Ba3Ag2Zn (P4/mmm) was studied in DFT (r2SCAN), where its E_above_hull equals 41 meV atom⁻¹, its cohesion energy equals 2.42 eV per atom, its DOS at E_F equals 0.92 per eV per atom, its Sommerfeld parameter γ from the bare DOS at E_F equals 12.96 mJ/(mol K²) and its mass per unit volume equals 5.63 g cm⁻³.
Within DFT (r2SCAN), Au1 La7 Pt4 (Cm, No. 8) is found to have an E_above_hull of 45 meV atom⁻¹, a cohesion energy of 5.46 eV per atom, a DOS at E_F of 0.78 per eV per atom, a Sommerfeld parameter γ from the bare DOS at E_F of 22.0 mJ/(mol K²), a mass per unit volume of 8.93 g cm⁻³ and a ΔH_f (incl. SOC) of -0.973 eV per atom.
Within r²SCAN+rVV10, SnIr2Te6 (C2/m) is found to have an E_above_hull of 106 meV atom⁻¹, a cohesion energy of 3.95 eV per atom, a DOS at E_F of 0.40 per eV per atom, a Sommerfeld parameter γ from the bare DOS at E_F of 8.37 mJ/(mol K²), a mass per unit volume of 8.59 g cm⁻³ and a ΔH_f (incl. SOC) of -0.194 eV per atom.
La4Ag3Zn (Pmm2) was studied in DFT (r2SCAN), where its E_above_hull equals 22 meV atom⁻¹, its cohesion energy equals 3.49 eV per atom, its DOS at E_F equals 0.93 per eV per atom, its Sommerfeld parameter γ from the bare DOS at E_F equals 17.44 mJ/(mol K²) and its mass per unit volume equals 6.91 g cm⁻³.
Within DFT (r2SCAN), Ni3 Ru1 Ti8 (P4/mmm, No. 123) is found to have an E_above_hull of 10 meV atom⁻¹, a cohesion energy of 5.15 eV per atom, a DOS at E_F of 0.74 per eV per atom, a Sommerfeld parameter γ from the bare DOS at E_F of 20.8 mJ/(mol K²) and a mass per unit volume of 6.24 g cm⁻³.
Li1 Pa1 Rb1 Te4 (P2₁/m, No. 11) was studied in r²SCAN+rVV10, where its E_above_hull equals 57 meV atom⁻¹, its cohesion energy equals 3.78 eV per atom, its DOS at E_F equals 0.15 per eV per atom, its Sommerfeld parameter γ from the bare DOS at E_F equals 2.52 mJ/(mol K²), its mass per unit volume equals 6.09 g cm⁻³ and its ΔH_f (incl. SOC) equals -1.030 eV per atom.
Within r²SCAN+rVV10, Ba2MgPd4Bi3 (P-4m2) is found to have an E_above_hull of 54 meV atom⁻¹, a cohesion energy of 3.87 eV per atom, a DOS at E_F of 0.48 per eV per atom, a Sommerfeld parameter γ from the bare DOS at E_F of 11.4 mJ/(mol K²), a mass per unit volume of 8.90 g cm⁻³ and a ΔH_f (incl. SOC) of -0.664 eV per atom.
ScCo3P2 (C2/m) was studied in DFT (r2SCAN), where its E_above_hull equals 22 meV atom⁻¹, its cohesion energy equals 5.02 eV per atom, its DOS at E_F equals 0.34 per eV per atom, its Sommerfeld parameter γ from the bare DOS at E_F equals 4.80 mJ/(mol K²) and its mass per unit volume equals 6.52 g cm⁻³.
Al3 Au5 Zn2 (P-1, No. 2) was studied in DFT (r2SCAN), where its E_above_hull equals 65 meV atom⁻¹, its cohesion energy equals 3.36 eV per atom, its DOS at E_F equals 0.27 per eV per atom, its Sommerfeld parameter γ from the bare DOS at E_F equals 6.5 mJ/(mol K²), its mass per unit volume equals 11.73 g cm⁻³ and its ΔH_f (incl. SOC) equals -0.294 eV per atom.
Within DFT (r2SCAN), Gd3 Ni2 Rh2 Si4 (Immm, No. 71) is found to have an E_above_hull of 0.0 meV atom⁻¹, a cohesion energy of 5.60 eV per atom, a DOS at E_F of 0.45 per eV per atom, a Sommerfeld parameter γ from the bare DOS at E_F of 11.7 mJ/(mol K²) and a mass per unit volume of 7.84 g cm⁻³.
Within DFT (r2SCAN), CrPt2 (I4/mmm) is found to have an E_above_hull of 0.0 meV atom⁻¹, a cohesion energy of 5.36 eV per atom, a DOS at E_F of 0.56 per eV per atom, a Sommerfeld parameter γ from the bare DOS at E_F of 3.93 mJ/(mol K²), a mass per unit volume of 16.83 g cm⁻³ and a ΔH_f (incl. SOC) of -0.393 eV per atom.
Within DFT (r2SCAN), Cu7 Sn1 (Fm-3m, No. 225) is found to have an E_above_hull of 59 meV atom⁻¹, a cohesion energy of 3.76 eV per atom, a DOS at E_F of 0.24 per eV per atom, a Sommerfeld parameter γ from the bare DOS at E_F of 4.48 mJ/(mol K²), a mass per unit volume of 9.16 g cm⁻³ and a ΔH_f (incl. SOC) of 0.059 eV per atom.
Within DFT (r2SCAN), MnFeAl4 (P4/mmm) is found to have an E_above_hull of 35 meV atom⁻¹, a cohesion energy of 3.93 eV per atom, a DOS at E_F of 0.21 per eV per atom, a Sommerfeld parameter γ from the bare DOS at E_F of 2.94 mJ/(mol K²) and a mass per unit volume of 4.54 g cm⁻³.
K2MnAuS4 (Fddd) was studied in r²SCAN+rVV10, where its E_above_hull equals 166 meV atom⁻¹, its cohesion energy equals 3.45 eV per atom, its DOS at E_F equals 0.10 per eV per atom, its Sommerfeld parameter γ from the bare DOS at E_F equals 1.92 mJ/(mol K²), its mass per unit volume equals 3.84 g cm⁻³ and its ΔH_f (incl. SOC) equals -0.773 eV per atom.
TaV4Mn5 (P4/mmm) was studied in DFT (r2SCAN), where its E_above_hull equals 25 meV atom⁻¹, its cohesion energy equals 4.46 eV per atom, its DOS at E_F equals 0.52 per eV per atom, its Sommerfeld parameter γ from the bare DOS at E_F equals 12.3 mJ/(mol K²), its mass per unit volume equals 8.03 g cm⁻³ and its ΔH_f (incl. SOC) equals -0.182 eV per atom.
HfNbZn (Amm2) was studied in DFT (r2SCAN), where its E_above_hull equals 82 meV atom⁻¹, its cohesion energy equals 4.84 eV per atom, its DOS at E_F equals 0.87 per eV per atom, its Sommerfeld parameter γ from the bare DOS at E_F equals 6.12 mJ/(mol K²), its mass per unit volume equals 10.42 g cm⁻³ and its ΔH_f (incl. SOC) equals -0.085 eV per atom.